DFT results

| compound | symmetry | system | theory | density of states within about 0.4 eV of the Fermi level [states/eV per atom] |
|---|---|---|---|---|
| Rh₈Sr₃B₆ | Fmmm | boron-site gallium (Ga_B) (5-fold site), on 1 of 12 sublattice sites | vdW-DF3-opt1 | 0.290 |
| Sn₄ReNb₃W₄ | Amm2 | - | SG4 | 0.570 |
| Ga4AlSb5 | F222 | Se substituting for Sb (site 3 of 3), 1 in 15 | HISS | 0.318 |
| Zn₃CuAgLa | Amm2 | - | rev-vdW-DF2 | 0.468 |